Simulation summary

With r2SCAN, we obtain for C4HfTa3 (C2/m, no. 12) a volume of the conventional unit cell of 182.7 Å³ and a number of atoms in the cell of 16.
With HSE06, we obtain for HfMo2PtS8 (C2/m) a volume of the conventional unit cell (24 atoms) of 485.1 Å³.
Calculations on ScCo2 (Fd-3m) with HSE06 (remark: doubtful: the cell isn't fully relaxed) yield a volume of the conventional unit cell of 339.6 Å³ and a number of atoms in the cell of 24.
With PBEsol, we obtain for MnNi5Zn6 (Immm, no. 71) a volume of the conventional unit cell of 281.9 Å³ and a number of atoms in the cell of 24.
Calculations on Ti4Pt2Si3Ge (Amm2) with HSEsol yield a volume of the conventional unit cell of 289.7 Å³ and a number of formula units Z of 2.
Calculations on Ba3Sr3ZrO8 (C2/m) with B3PW91 yield a volume of the conventional unit cell of 577.1 Å³ and a number of atoms in the cell of 30.
With HSE06, we obtain for α-PbO2-type tin(IV) oxide (Pbcn, no. 60) a volume of the conventional unit cell of 141.6 Å³ and a number of formula units Z of 4.
Calculations on A15 Nb3Pb (Pm-3n, no. 223) with PBEsol yield a volume of the conventional unit cell (8 atoms) of 149.1 Å³.